{"formula": "K2Pt3Te4", "sg": "Fmmm", "xc": "DFT (PBEsol)", "cell volume per atom [Å^3/atom]": 29.3}
{"formula": "TiCuAgF8", "sg": "P3m1", "case": "at 8 GPa", "xc": "MACE-MPA-0 (machine-learned potential)", "cell volume per atom [Å^3/atom]": 12.5}